Simulation summary

a-Co71B24Mo5 by DFT (r2SCAN) (remark: a learned potential made the glass) => material density 8.38 g/cm3
rhombohedral antimony(III) telluride (R-3m, rhombohedral) by DFT (r2SCAN) => D_calc 6.08 g/cm3, formation energy with respect to competing phases -36 meV atom⁻¹, crystal binding energy relative to isolated atoms 2.51 eV atom⁻¹ [measured: density 6.44 g/cm³ (tetradymite), cohesive energy 2.53 eV per atom (heats of formation)]
ordered BeMg0.5Cd0.5Se2 (I-4, tetragonal) by hybrid DFT (HSE06) => D_calc 4.508 g/cm3, avg. NN distance rNN 2.339 Å, lattice constant a 5.683 Å, unit-cell parameter c 10.74 Å, ⟨dNN⟩ (Mg site, 4-fold coordination) 2.574 Å
melt-quenched amorphous Al2O3-B2O3-TiO2 (18.5 mol% B2O3 and 14.8 mol% TiO2, balance Al2O3) by r2SCAN+rVV10 (remark: a learned potential made the glass) => material density 3.026 g/cm3, E 133.493 GPa, average number of nearest neighbors per cation 4.379, average bond length 1.760 Å, formation energy -3.080 eV atom⁻¹
Y3InN4 (R-3m, rhombohedral) by DFT (r2SCAN) => D_calc 6.43 g/cm3, formation energy with respect to competing phases 41 meV atom⁻¹, crystal binding energy relative to isolated atoms 5.69 eV atom⁻¹
Li2CuBN2 (P4_2/mnm, tetragonal) by r2SCAN+rVV10 => D_calc 3.36 g/cm3, formation energy with respect to competing phases 143 meV atom⁻¹, crystal binding energy relative to isolated atoms 4.55 eV atom⁻¹
Co2In2Si3 (P-3m1, trigonal) by DFT (r2SCAN) => D_calc 6.34 g/cm3, crystal binding energy relative to isolated atoms 4.30 eV atom⁻¹, DOS at EF 0.32 per eV per atom
InAlP2 (Pmn21) by DFT (r2SCAN) => D_calc 3.683 g/cm3, avg. NN distance rNN 2.409 Å, lattice constant a 4.011 Å, length of lattice vector b 6.966 Å, unit-cell parameter c 6.576 Å
Y4TiF16 (P-1, triclinic) by r2SCAN+rVV10 => D_calc 4.20 g/cm3, formation energy with respect to competing phases 62 meV atom⁻¹, crystal binding energy relative to isolated atoms 6.02 eV atom⁻¹
Ba2FeNi2N2 (Cmce, orthorhombic) by DFT (r2SCAN) => D_calc 5.67 g/cm3
MoO2(SeO3) (P-1, triclinic) by r2SCAN+rVV10 => D_calc 4.21 g/cm3, crystal binding energy relative to isolated atoms 4.77 eV atom⁻¹